First-principles data

Cu2MgGeTe4 (space group I-42m) was studied in r²SCAN + spin-orbit coupling (remark: The undoped crystal's own electrons and holes change the coefficient by 10 μV/K or more up to 10¹⁸ per cm³ at 300 K, up to 10¹⁹ at 600 K and up to 10²⁰ at 900 K, and the second set's often at heavier doping and lower temperature too. Those values hang on the gap, and on giving electrons and holes the same relaxation time. r2SCAN usually makes a gap too narrow. HSE06 gives these bands a gap of 0.71 eV), where its undoped Seebeck coefficient (300 K) equals -66 μV/K, its undoped Seebeck coefficient (600 K) equals -27 μV/K and its undoped Seebeck coefficient (900 K) equals 7 μV/K. CaEuAu2Sb2 (space group P3m1) was studied in r²SCAN+rVV10, where its site moments (Eu) equals 6.88 μB. Within r²SCAN, Ag2MgY4Zn (space group #166) is found to have a field gradient Vzz (Mg) of -0.59 ×10²¹ V/m², a field gradient's asymmetry (Mg) of 0.00, a quadrupole coupling size (Mg) of 2.84 MHz, a highest NQR line (Mg) of 0.853 MHz, a field gradient Vzz (Zn) of 2.05 ×10²¹ V/m² and a field gradient's asymmetry (Zn) of 0.00. Within SCAN, C14 Cr2Ti is found to have a formation energy of 0.1 eV per atom. Within r²SCAN, Fe3Pd4 (space group #139) is found to have a shear modulus of 68 GPa and a Young's modulus of 181 GPa. GePtY (space group #187) was studied in r²SCAN, where its wavelength (dip in reflectance) equals 400 nm and its reflectance (dip in reflectance) equals 32 %. AsBeCsO4 (space group #33) was studied in HSE, where its calculated band gap equals 6.2 eV. C21H15FO (space group C2) was studied in r²SCAN+rVV10, where its calculated band gap equals 2.5 eV. Within r²SCAN+rVV10 shifted to the HSE06 gap, KNa2NbBr8 (space group P-1) is found to have a refractive index at 589 nm (at 43° from c) of 2.41, a refractive index at 589 nm (at 23° from b) of 2.28 and a refractive index at 589 nm (at 47° from c) of 3.19. Within derived from HSE06 and from an estimate of the branch point (r²SCAN), Cd4SSeTe2 (space group #121) is found to have a shifted height of the branch point above the valence-band top of 1.225 eV. AgAl (space group #187) (superlattice with a 1 + 1 repeat) was studied in DFT-LDA, where its calculated band gap equals 0.0 eV. Within a learned potential, on a structure that the potential relaxed and DFT didn't, Hg4Ti (space group #87) is found to have a volume by a learned potential, on a structure that it relaxed and DFT didn't of 20.20 Å³ per atom, a formation energy by a learned potential, on a structure that it relaxed and DFT didn't of 0.040 eV per atom and an energy above rivals by a learned potential, on a structure that it relaxed and DFT didn't of 117 meV per atom. Within DFT-LDA, the CuGeU (11-20) surface (space group #187) (thickness t = 8.2 Å) is found to have a work function of 4.1 eV. Y2NiTe (space group R3m) was studied in r²SCAN+rVV10, where its states at Fermi level with spin-orbit coupling equals 0.32 per eV per atom. La2PtRh3 (space group #166) was studied in r²SCAN, where its elastic constant (C11) equals 222 GPa, its elastic constant (C12) equals 113 GPa, its elastic constant (C13) equals 109 GPa, its elastic constant (C33) equals 239 GPa, its elastic constant (C44) equals 44.2 GPa and its elastic constant (C14) equals 15.7 GPa. Within r²SCAN, InLi2S4Y (space group #10) is found to have a nearest neighbours (In–S) of 2.65 Å, a nearest neighbours (Li–S) of 2.65 Å and a nearest neighbours (Y–S) of 2.71 Å. Within r²SCAN, CLa4Te (space group #15) is found to have a magnetisation of 0.059 T and a spin polarisation at Fermi level of -21 %. Br4GeLiNa (space group #74) was studied in r²SCAN+rVV10, where its field gradient Vzz (Na) equals 0.33 ×10²¹ V/m², its field gradient's asymmetry (Na) equals 0.55, its quadrupole coupling size (Na) equals 0.827 MHz, its highest NQR line (Na) equals 0.434 MHz, its field gradient Vzz (Li) equals 0.036 ×10²¹ V/m² and its field gradient's asymmetry (Li) equals 0.88. Within r²SCAN, CuNi6Pt5 (space group #71) is found to have a field gradient Vzz (Cu) of 1.52 ×10²¹ V/m², a field gradient's asymmetry (Cu) of 0.68, a quadrupole coupling size (Cu) of 8.09 MHz and a highest NQR line (Cu) of 4.35 MHz. Within HSE06 on a learned potential's paths, migration of the Mn interstitial in manganese(II) metasilicate clinopyroxene (ion charge: 2, path: the easiest) is found to have a migration barrier of 1.60 eV. ahlfeldite (NiSeO3·2H2O) was studied in r²SCAN+U, where its electron mass (at 2° from c) equals 9.4 m_e, its electron mass (at 2° from the normal to the bc plane) equals 25 m_e and its electron mass (along b) equals 44 m_e. Within r²SCAN, Ti2CrGe2 (space group P4/mbm) is found to have a log moment slope with log volume of 1.69 and a hydrostatic bulk modulus of 120 GPa. amorphous Sb21Se79 was studied in r²SCAN+rVV10, where its density equals 4.80 g/cm³. CeMg2Si2-type As2BaPd2 was studied in r²SCAN, where its interband ε2 (0.5 eV) equals 26, its interband ε2 (0.75 eV) equals 19, its interband ε2 (1 eV) equals 14, its interband ε2 (1.25 eV) equals 9.9, its interband ε2 (1.5 eV) equals 9.9 and its interband ε2 (2 eV) equals 9.6.